DFT results

Calculations on Pb₃SnMgTe₅ [R3m, no. 160] with DFT (PBEsol) yield a unit-cell volume (hexagonal axes, 30 atoms) of 944.4 Å³.
With r2SCAN+rVV10, we obtain for B24SbAs23 [P31m] a unit cell volume (Z = 1) of 660.5 Å³.
Calculations on MnP-type iridium monosilicide with r2SCAN meta-GGA yield a volume of the unit cell (8 atoms) of 113.4 Å³ and a volume per atom of 14.18 Å³.
With SevenNet-l3i5 (machine-learned potential), we obtain for MnNiSeTe [P3m1, no. 156] (remark: doubtful: it relaxed to a cell whose proportions differ from the given one's by over 8%) a volume of the conventional unit cell of 71.79 Å³ and a number of formula units Z of 1.
With r2SCAN meta-GGA, we obtain for CsSbTe₂ [R3m, no. 160] a conventional cell volume (hexagonal axes) of 479.2 Å³ and a number of formula units Z of 3.
With DFT (PBE), we obtain for Mg₂MoO₅ [C2/c, no. 15] a conventional cell volume of 578.6 Å³, a number of formula units Z of 4 and a volume per atom of 18.08 Å³.
With r2SCAN meta-GGA, we obtain for HfTi₃N₄ [C2/m, no. 12] a volume of the conventional unit cell of 161.5 Å³, a number of formula units Z of 2 and a volume per atom of 10.09 Å³.
Calculations on TcFeAl₄ [F222, no. 22] with r2SCAN meta-GGA yield a unit cell volume of 329.8 Å³ and a number of atoms in the cell of 24.
Calculations on otavite (CdCO3) [R-3c] with HSE06 hybrid DFT yield a unit cell volume (hexagonal axes) of 348.6 Å³ and a number of formula units Z of 6.
With PET-OMat-S (machine-learned potential), we obtain for PbZnSSe [Pmm2] a cell volume (4 atoms) of 107.0 Å³.
With r2SCAN+rVV10, we obtain for BiAlBr₆ [P1̄, no. 2] a volume of the unit cell of 520.3 Å³ and a number of atoms in the cell of 16.
With PET-OMat-S (machine-learned potential), we obtain for TlRhSe₂ [R3̄m, no. 166] a volume of the unit cell (hexagonal axes, Z = 3) of 281.0 Å³.
With r2SCAN meta-GGA, we obtain for arsenopyrite-type RuAsS a cell volume (12 atoms) of 194.9 Å³ and a volume per atom of 16.24 Å³.
With DFT (PBE), we obtain for In₃Al₃N₄P₂ [P3m1, no. 156] a unit cell volume of 195.9 Å³ and a number of formula units Z of 1.
With DFT (PBE), we obtain for SrLaAlO₄ (strontium lanthanum aluminate) [I4mm, no. 107] a conventional cell volume of 182.3 Å³, a number of formula units Z of 2 and a volume per atom of 13.02 Å³.
With r2SCANh, we obtain for CsK₂NaGe₂Si₂ [Pnma, no. 62] a unit cell volume of 1063 Å³ and a number of formula units Z of 4.